Computed values

trigonal Cd3LaTlSe5 (space group No. 156) / r2SCAN+rVV10 / cell volume V (10 atoms) 298.4 Å³ / volume per atom 29.84 Å³
monoclinic Ag5SbSe4 (space group No. 12) / PBEsol / unit cell volume (Z = 2) 426.5 Å³
hexagonal nickel trialuminide (space group No. 194) / HSE06 / unit cell volume 113.7 Å³ / number of formula units Z 2
orthorhombic In4RuBa (space group No. 51) / r2SCAN / unit cell volume (Z = 2) 310.2 Å³ / volume per atom 25.85 Å³
tetragonal Fe3CaN4 (space group No. 121) / r2SCAN / unit cell volume (16 atoms) 189.4 Å³
rhombohedral VZrHfSe6 (space group No. 146) / rev-vdW-DF2 / cell volume V (hexagonal axes, Z = 3) 625.1 Å³ / volume per atom 23.15 Å³
YPdGe (space group Imm2) / r2SCAN / unit cell volume 700.2 Å³ / number of formula units Z 12
monoclinic La3Ge2IBr2 (space group No. 12) / r2SCAN+rVV10 / cell volume V 989.1 Å³ / number of atoms in the cell 32 / volume per atom 30.91 Å³
cubic In2SiF6 (space group No. 225) / r2SCAN / cell volume V (36 atoms) 600.8 Å³
rhombohedral TiHfC (space group No. 160) / MACE-MPA-0 (machine-learned potential) / unit cell volume (hexagonal axes, Z = 3) 132.6 Å³
monoclinic AlCaLiN2 (space group No. 14) / r2SCAN+rVV10 / unit cell volume (20 atoms) 226.0 Å³
trigonal Zn5CaAs4 (space group No. 164) / r2SCAN / unit cell volume (10 atoms) 195.8 Å³
BaPtZn2Si (space group I4mm) / PBEsol / unit-cell volume 199.8 Å³ / number of formula units Z 2
tetragonal TiAg2BeSe4 (space group No. 82) / r2SCAN / cell volume V (Z = 2) 373.1 Å³
tetragonal Si5C3Ge2 (space group No. 119) / r2SCAN / unit cell volume 278.6 Å³ / number of formula units Z 2 / volume per atom 13.93 Å³
tetragonal AlGa2SbAs2 (space group No. 119) / PET-OMAD-S (machine-learned potential) / unit cell volume 295.5 Å³ / number of atoms in the cell 12
rhombohedral NaKC6Cl (space group No. 160) / r2SCAN+rVV10 / volume of the conventional unit cell (hexagonal axes) 391.8 Å³ / number of formula units Z 3 / volume per atom 14.51 Å³
monoclinic Al6Co2B4O17 (space group No. 8) / PBE+U / unit cell volume (Z = 2) 659.5 Å³ / volume per atom 11.37 Å³
Hg2SnGeAs4 (space group I-4) / SevenNet-0 (machine-learned potential) / cell volume 455.5 Å³ / number of formula units Z 2
monoclinic Tl2Se5 (space group No. 12) / r2SCAN+rVV10 / volume of the conventional unit cell 386.3 Å³ / number of atoms in the cell 14 / volume per atom 27.59 Å³
monoclinic Al2Ga2InAsP4 (space group No. 8) / PBE / unit cell volume 447.8 Å³ / number of formula units Z 2 / volume per atom 22.39 Å³
tetragonal FeMnNbHf (space group No. 99) / r2SCAN / conventional cell volume (Z = 1) 59.44 Å³ / volume per atom 14.86 Å³
monoclinic Tl3SbO (space group No. 8) / r2SCAN+rVV10 / unit cell volume 802.8 Å³ / number of formula units Z 6
orthorhombic Sn2Cd2As3P (space group No. 42) / SevenNet-0 (machine-learned potential) / unit cell volume 911.4 Å³ / number of formula units Z 4
MgPtPdSi (space group Pmmm) / PBEsol / conventional cell volume 57.30 Å³ / number of formula units Z 1
monoclinic ordered Ge0.5Sn0.5O2 (space group No. 11) / rigid-ion Morse (force field) (remark: doubtful) / unit cell volume 140.9 Å³ / number of atoms in the cell 12
cubic Ti2Sc2O7 (space group No. 227) / rigid-ion Morse (force field) / cell volume (Z = 8) 975.9 Å³
NiPTe (space group P3m1) / rVV10 / unit cell volume 58.21 Å³ / number of atoms in the cell 3
monoclinic AlSc4N5 (space group No. 12) / PBEsol / cell volume V 213.2 Å³ / number of formula units Z 2
trigonal Sn6CuAu2Ni3 (space group No. 164) / PBE / conventional cell volume 235.0 Å³ / number of atoms in the cell 12
rhombohedral BiFeO3 (space group R3c) / r2SCAN+U / unit cell volume (hexagonal axes, 30 atoms) 375.6 Å³
orthorhombic dinickel orthosilicate (space group No. 74) / r2SCAN+U / volume of the unit cell 533.7 Å³ / number of atoms in the cell 56 / volume per atom 9.530 Å³